DFT results

Task: estimate the r²SCAN+rVV10 result for cubic ZrN(100)/tetragonal FeF2(001) (remark: this method failed a lab check: work of separation).
Answer: ideal work of separation (W_sep) 1.99 J m⁻²

Task: estimate the r²SCAN+rVV10 result for cubic antiperovskite Na3OCl(100)/cubic CdTe(110).
Answer: ideal work of separation (W_sep) 0.76 J m⁻², shortest distance across the interface 2.20 Å and dipole-induced potential shift at the interface -1.55 eV